{"compound": "barium hydride chloride (001) [P4/nmm]/AlInP₂(100) [P-4m2] [zincblende (110)] heterointerface", "method": "r2SCAN+rVV10 with HSE06 band edges", "hole barrier from BaHCl into AlInP₂ [eV]": -1.54, "electron barrier from AlInP₂ into BaHCl [eV]": 0.71}
{"compound": "VCr₂Mn", "space_group": "I4/mmm", "method": "GGA-PBEsol", "remark": "without LO-TO splitting", "ω_max(Γ) [cm⁻¹]": 356}